Computed values

## intermetallic CoPd<sub>12</sub>Pt<sub>3</sub> (space group P4/mmm, No. 123)
r2SCAN meta-GGA results
Co 3d PDOS per atom integrated over occupied states: 7.5
occupied Co 3d band centre relative to E<sub>F</sub>: -2.69 eV
Pd 4d PDOS per atom integrated over occupied states: 9.3
occupied Pd 4d band centre relative to E<sub>F</sub>: -2.73 eV
Pt 5d PDOS per atom integrated over occupied states: 9.0
occupied Pt 5d band centre relative to E<sub>F</sub>: -2.92 eV

## rubidium iron oxide Rb<sub>7</sub>Fe<sub>2</sub>O<sub>8</sub> (space group P2<sub>1</sub>/c, No. 14)
r²SCAN+U results
Rb 4p PDOS per atom integrated over occupied states: 5.9
rubidium 4p band centre (filled states only, valence band top at zero): -10.92 eV
Fe 3d PDOS per atom integrated over occupied states: 5.8
iron 3d band centre (filled states only, valence band top at zero): -5.20 eV
O 2p PDOS per atom integrated over occupied states: 5.1
oxygen 2p band centre (filled states only, valence band top at zero): -2.55 eV

## yttrium cobalt silicide Y<sub>3</sub>Co<sub>3</sub>Si<sub>7</sub> (space group Amm2, No. 38)
r2SCAN meta-GGA results
Y 4d PDOS per atom integrated over occupied states: 2.3
occupied Y 4d band centre relative to E<sub>F</sub>: -3.05 eV
Co 3d PDOS per atom integrated over occupied states: 8.1
occupied Co 3d band centre relative to E<sub>F</sub>: -1.94 eV
Si 3p PDOS per atom integrated over occupied states: 2.8
occupied Si 3p band centre relative to E<sub>F</sub>: -3.89 eV

## cesium lithium hafnium selenide CsLiHfSe<sub>3</sub> (space group P2<sub>1</sub>/m, No. 11)
r²SCAN+rVV10 results
Cs 5p PDOS per atom integrated over occupied states: 6.0
cesium 5p band centre (filled states only, valence band top at zero): -8.22 eV
Hf 5d PDOS per atom integrated over occupied states: 2.6
Se 4p PDOS per atom integrated over occupied states: 4.9
selenium 4p band centre (filled states only, valence band top at zero): -1.95 eV

## KTbMo2O8 (space group Pbcn)
r2SCAN meta-GGA results
K 3p PDOS per atom integrated over occupied states: 6.0
potassium 3p band centre (filled states only, valence band top at zero): -10.79 eV
Tb 5d PDOS per atom integrated over occupied states: 1.1
terbium 5d band centre (filled states only, valence band top at zero): -2.92 eV
Mo 4d PDOS per atom integrated over occupied states: 3.4
molybdenum 4d band centre (filled states only, valence band top at zero): -3.74 eV

## RuK<sub>2</sub>ONBr<sub>5</sub> (space group Pnma, No. 62)
r²SCAN+rVV10 results
K 3p PDOS per atom integrated over occupied states: 6.0
potassium 3p band centre (filled states only, valence band top at zero): -12.59 eV
Ru 4d PDOS per atom integrated over occupied states: 6.5
ruthenium 4d band centre (filled states only, valence band top at zero): -2.53 eV
O 2p PDOS per atom integrated over occupied states: 3.9
oxygen 2p band centre (filled states only, valence band top at zero): -7.18 eV

## Rb<sub>3</sub>OsO<sub>6</sub>H<sub>2</sub> (space group P2<sub>1</sub>/m, No. 11)
r2SCAN meta-GGA results
Rb 4p PDOS per atom integrated over occupied states: 6.0
rubidium 4p band centre (filled states only, valence band top at zero): -10.70 eV
Os 5d PDOS per atom integrated over occupied states: 4.8
osmium 5d band centre (filled states only, valence band top at zero): -6.26 eV
O 2p PDOS per atom integrated over occupied states: 4.9
oxygen 2p band centre (filled states only, valence band top at zero): -3.62 eV

## Fe<sub>3</sub>Mn<sub>3</sub>Li<sub>4</sub>Te<sub>2</sub>O<sub>16</sub> (space group Cm, No. 8)
r²SCAN+U results
Te 5p PDOS per atom integrated over occupied states: 1.3
tellurium 5p band centre (filled states only, valence band top at zero): -7.42 eV
O 2p PDOS per atom integrated over occupied states: 5.1
oxygen 2p band centre (filled states only, valence band top at zero): -4.61 eV

## intermetallic Ti<sub>6</sub>Mn<sub>5</sub>In (space group Immm, No. 71)
r2SCAN meta-GGA results
In 5p PDOS per atom integrated over occupied states: 2.9
occupied In 5p band centre relative to E<sub>F</sub>: -2.68 eV

## Rb<sub>3</sub>LaP<sub>2</sub>O<sub>8</sub> (space group P-3m1, No. 164)
r2SCAN meta-GGA results
Rb 4p PDOS per atom integrated over occupied states: 6.0
rubidium 4p band centre (filled states only, valence band top at zero): -9.12 eV
La 5d PDOS per atom integrated over occupied states: 1.2
lanthanum 5d band centre (filled states only, valence band top at zero): -3.57 eV
La 4f PDOS per atom integrated over occupied states: 0.2
lanthanum 4f band centre (filled states only, valence band top at zero): -2.31 eV

## silver magnesium bromide AgMgBr<sub>3</sub> (space group P-31m, No. 162)
r²SCAN+rVV10 results
Ag 4d PDOS per atom integrated over occupied states: 9.9
silver 4d band centre (filled states only, valence band top at zero): -2.12 eV
Br 4p PDOS per atom integrated over occupied states: 5.6
bromine 4p band centre (filled states only, valence band top at zero): -1.95 eV

## lanthanum platinum germanide La<sub>7</sub>Pt<sub>2</sub>Ge<sub>2</sub> (space group Imm2, No. 44)
r2SCAN meta-GGA results
Ge 4s PDOS per atom integrated over occupied states: 1.4
occupied Ge 4s band centre relative to E<sub>F</sub>: -7.89 eV
Ge 4p PDOS per atom integrated over occupied states: 3.0
occupied Ge 4p band centre relative to E<sub>F</sub>: -1.71 eV

## intermetallic CaTiNbIr<sub>2</sub> (space group I-4m2, No. 119)
r2SCAN meta-GGA results
Ti 3d PDOS per atom integrated over occupied states: 2.8
occupied Ti 3d band centre relative to E<sub>F</sub>: -2.20 eV
Nb 4d PDOS per atom integrated over occupied states: 4.4
occupied Nb 4d band centre relative to E<sub>F</sub>: -2.61 eV
Ir 5d PDOS per atom integrated over occupied states: 8.0
occupied Ir 5d band centre relative to E<sub>F</sub>: -3.33 eV

## intermetallic La<sub>5</sub>Ru<sub>2</sub>Ag<sub>2</sub> (space group Cmce, No. 64)
r2SCAN meta-GGA results
Ag 4d PDOS per atom integrated over occupied states: 9.7
occupied Ag 4d band centre relative to E<sub>F</sub>: -5.19 eV

## sodium thallium niobium bromide Na<sub>2</sub>TlNbBr<sub>8</sub> (space group P-1, No. 2)
r²SCAN+rVV10 results
Tl 6s PDOS per atom integrated over occupied states: 1.9
thallium 6s band centre (filled states only, valence band top at zero): -3.81 eV
Tl 6p PDOS per atom integrated over occupied states: 0.9
Nb 4d PDOS per atom integrated over occupied states: 3.6
Br 4p PDOS per atom integrated over occupied states: 5.4
bromine 4p band centre (filled states only, valence band top at zero): -2.27 eV

## C<sub>15</sub>H<sub>16</sub>N<sub>2</sub>O<sub>5</sub> (space group P2<sub>1</sub>, No. 4)
r²SCAN+rVV10 results
N 2p PDOS per atom integrated over occupied states: 2.9
nitrogen 2p band centre (filled states only, valence band top at zero): -7.94 eV